Compound	Space group	Functional	Remark	Result
trigonal Pb<sub>2</sub>CaI<sub>6</sub>	No. 156	LDA	-	conventional cell volume (9 atoms) 348.9 Å³
AgCl	Pm-3m	PBEsol	-	conventional cell volume (2 atoms) 37.37 Å³; volume per atom 18.68 Å³
orthorhombic Hf<sub>2</sub>CN	No. 59	PET-OMAD-S (machine-learned potential)	-	conventional cell volume (8 atoms) 94.51 Å³
bcc tantalum metal	-	PBEsol	-	conventional cell volume 35.40 Å³; number of atoms in the cell 2
Si2CGe	Cm	PBE	-	conventional cell volume (Z = 4) 243.0 Å³
tetragonal BaSc<sub>2</sub>SnO<sub>6</sub>	No. 123	PBEsol	-	conventional cell volume (10 atoms) 134.9 Å³; volume per atom 13.49 Å³
FeB-type thorium monosilicide	-	r²SCAN	-	conventional cell volume 195.1 Å³; number of formula units Z 4
thortveitite-type scandium pyrogermanate	-	SevenNet-l3i5 (machine-learned potential)	-	conventional cell volume (22 atoms) 283.0 Å³
tetragonal AgS<sub>4</sub>I	No. 88	PET-OMat-S (machine-learned potential)	-	conventional cell volume (24 atoms) 725.1 Å³
cubic Mn<sub>8</sub>Pd<sub>15</sub>Ge<sub>8</sub>H	No. 216	r²SCAN	-	conventional cell volume (Z = 4) 1874 Å³; volume per atom 14.64 Å³
hexagonal WRuO<sub>4</sub>	No. 187	r2SCAN+D3(BJ)-ATM	doubtful	conventional cell volume (Z = 1) 69.19 Å³
chalcopyrite copper aluminum telluride	-	HSE06	-	conventional cell volume 442.7 Å³; number of formula units Z 4
1T-platinum diselenide	No. 164	PBE+D3(BJ)	-	conventional cell volume 59.30 Å³; number of formula units Z 1; volume per atom 19.77 Å³
rhombohedral BaIn<sub>2</sub>O<sub>4</sub>	No. 166	rev-vdW-DF2	-	conventional cell volume (hexagonal axes) 365.6 Å³; number of atoms in the cell 21; volume per atom 17.41 Å³
rhombohedral CsInBr<sub>2</sub>	No. 166	LAK	-	conventional cell volume (hexagonal axes, 12 atoms) 523.8 Å³
trigonal K<sub>2</sub>PbSnSb<sub>2</sub>	No. 156	r²SCAN	-	conventional cell volume 225.2 Å³; number of formula units Z 1